Simulation summary

optB88-vdW predicts that LaZnGe (P4/nmm) has a volume of the conventional unit cell (6 atoms) of 146.3 Å³.
PBEsol predicts that rhombohedral Sc$_{2}$O$_{3}$ (R$\bar{3}$) has a volume of the conventional unit cell (hexagonal axes) of 366.1 Å³, a number of atoms in the cell of 30 and a volume per atom of 12.20 Å³.
rev-vdW-DF2 gives tetragonal Sn$_{2}$Pd$_{2}$Sr (I4/mmm) a volume of the conventional unit cell (10 atoms) of 248.3 Å³ and a volume per atom of 24.83 Å³.
r²SCAN+rVV10 gives tetragonal Ga$_{4}$CuAg (P4/mmm) a volume of the conventional unit cell (Z = 1) of 103.0 Å³.
PBE predicts that HfZrO4 (I-4m2) has a volume of the conventional unit cell (12 atoms) of 173.0 Å³ and a volume per atom of 14.42 Å³.
LDA predicts that orthorhombic SnPbS$_{2}$ (Amm2) has a volume of the conventional unit cell (Z = 2) of 186.2 Å³.
r²SCAN predicts that Pd2O3 (Cmmm) has a volume of the conventional unit cell (20 atoms) of 227.2 Å³.
r²SCAN predicts that monoclinic TaScO$_{4}$ (C2/m) has a volume of the conventional unit cell (24 atoms) of 328.0 Å³.